Computed values

[HSE06] half-Heusler ErNiBi in F-43m: unit cell volume = 262.3 Å³, number of atoms in the cell = 12, volume per atom = 21.86 Å³
[r2SCAN+U] PbV2O7 (lead vanadium oxide) in R-3: unit cell volume (hexagonal axes) = 528.9 Å³, number of atoms in the cell = 30, volume per atom = 17.63 Å³
[r2SCAN+rVV10] K2LiCuCl6 (potassium lithium copper chloride) in P2_1/c: unit cell volume (Z = 2) = 468.8 Å³
[r2SCAN] Sr3Pd4As4 (strontium palladium arsenide) in Pmmm: unit cell volume (Z = 1) = 238.4 Å³
[r2SCAN] Pd4Ti2CaSrSb4 in I-4: unit cell volume = 535.4 Å³, number of atoms in the cell = 24
[PBEsol] Sc5AlN6 in C2/m: unit cell volume = 258.2 Å³, number of atoms in the cell = 24, volume per atom = 10.76 Å³
[PW91] Ti-V compound Ti2V in P-6m2: unit cell volume (3 atoms) = 47.88 Å³, volume per atom = 15.96 Å³
[PBEsol] Ta2Ru2GaAl in Amm2 (remark: doubtful: it relaxed to a cell whose proportions differ from the given one's by over 8%): unit cell volume = 179.2 Å³, number of atoms in the cell = 12
[PBEsol] rock-salt CaS in Fm-3m: unit cell volume (Z = 4) = 179.3 Å³
[r2SCAN] Al4Pt2Ir4NbTa5Sb2 in C2: unit cell volume = 674.6 Å³, number of formula units Z = 2
[PBEsol] Zr-Pd-Au-Zn compound ZrPdAuZn in F-43m: unit cell volume (Z = 4) = 266.9 Å³, volume per atom = 16.68 Å³
[HSE06] Bi2Ba5OSe in P4/mmm: unit cell volume = 341.2 Å³, number of formula units Z = 1, volume per atom = 37.91 Å³
[r2SCAN] K2Cs2OIBr in I4mm: unit cell volume (14 atoms) = 536.8 Å³
[PET-OMAD-S (machine-learned potential)] CuAlS2 (copper aluminum sulfide) in P6_3/mmc: unit cell volume = 145.7 Å³, number of formula units Z = 2
[r2SCAN] Ti13C12Bi in P3m1: unit cell volume = 285.0 Å³, number of atoms in the cell = 26
[PBEsol] Ta4CN3 in Pm-3m: unit cell volume (Z = 1) = 84.93 Å³
[revPBE] orthorhombic perovskite ZrBaS3: unit cell volume (Z = 4) = 516.0 Å³, volume per atom = 25.80 Å³
[r2SCAN+U] In2MoO5 (indium molybdenum oxide) in C2/c: unit cell volume (Z = 20) = 1960 Å³, volume per atom = 12.25 Å³
[r2SCAN+rVV10] Y2Te3 (yttrium telluride) in R-3m: unit cell volume (hexagonal axes, 15 atoms) = 518.4 Å³
[PBEsol] Pt-Ag compound Pt2Ag in Cmcm (remark: doubtful: it relaxed to a cell whose proportions differ from the given one's by over 8%): unit cell volume (Z = 4) = 184.9 Å³
[r2SCAN] GeB4O7 in Pmn2_1: unit cell volume (Z = 2) = 198.5 Å³
[MACE-MPA-0 (machine-learned potential)] Pd-In-Al compound Pd2InAl in P4/mmm: unit cell volume = 64.74 Å³, number of formula units Z = 1
[r2SCAN+rVV10] HfMoZr4N6 (hafnium molybdenum zirconium nitride) in Pm: unit cell volume = 139.0 Å³, number of atoms in the cell = 12
[r2SCAN] La-Pd-In compound LaPd2In2 in I4/mmm: unit cell volume = 227.6 Å³, number of atoms in the cell = 10
[r2SCAN+rVV10] ZnCd2TeO6 in P-1: unit cell volume = 254.8 Å³, number of atoms in the cell = 20
[r2SCAN] KTlSe2H2 in I4/m: unit cell volume = 559.9 Å³, number of formula units Z = 4
[r2SCAN] beta′-RuNb: unit cell volume = 31.56 Å³, number of atoms in the cell = 2
[HSE06] YNiAs in P63/mmc: unit cell volume (6 atoms) = 107.7 Å³
[r2SCAN] W-Ni-Pd-Al compound WNi13Pd2Al4 in P4/m: unit cell volume = 231.2 Å³, number of formula units Z = 1
[optB88-vdW] Zn5Se4Te in Imm2: unit cell volume = 499.3 Å³, number of formula units Z = 2
[r2SCAN+D4] SbAsF8 in P2_1/m: unit cell volume (20 atoms) = 303.4 Å³
[rigid-ion Morse (force field)] MgCoO2 (magnesium cobalt oxide) in Pmmm: unit cell volume = 38.15 Å³, number of formula units Z = 1, volume per atom = 9.539 Å³